Pd$_{2}$CoMn in Fm-3m, no. 225 by r²SCAN => total spin moment 2.5 μB/formula unit
Co$_{21}$Mn$_{2}$B$_{6}$ in Fm-3m, no. 225 by PBEsol => net magnetisation 24.61 μB per formula unit
CsLaMnS3 in Cmcm by r2SCAN+rVV10 => total spin moment 0.00 μB/formula unit
Tl2MnSnTe4 in I-42m by r2SCAN+rVV10 => total magnetic moment 0.00 μB/formula unit
FeMn3Al2 in P4/mmm by BLYP (remark: another spin order may be lower) => magnetic moment 9.30 μB per formula unit
MoY$_{2}$N$_{3}$ in Pmc2$_{1}$, no. 26 by r²SCAN => magnetic moment per formula unit 0.00 μB
MoTaN in P4/nmm, no. 129 by PBE => magnetic moment per formula unit 0.00 μB
Mg$_{4}$LuKS$_{6}$ in R-3m, no. 166 by HSE06 => net moment 0.00 μB/formula unit
Ta$_{2}$FeS$_{6}$ in Cm, no. 8 by r2SCAN+rVV10 => total spin moment 0.00 μB/formula unit
Sc$_{5}$Se$_{4}$S in R-3m, no. 166 by r2SCAN+rVV10 => net moment 0.00 μB/formula unit
Mn$_{2}$NbHf in I4/mmm, no. 139 by r²SCAN => magnetic moment 0.00 μB per formula unit
IrTh in Pnma, no. 62 by PBE => total spin moment 0.00 μB per formula unit
Ba4V3O10 in Fmm2 by r²SCAN (remark: another spin order may be lower) => net magnetisation 3.01 μB per formula unit
CsCuZrCl6 in R3m by r2SCAN+rVV10 => net moment 0.00 μB/formula unit
Ni2ZnP in Pnma by r²SCAN => magnetic moment 0.00 μB/formula unit
TcMo$_{4}$GeB$_{2}$ in I4/mcm, no. 140 by r²SCAN => magnetic moment 0.00 μB per formula unit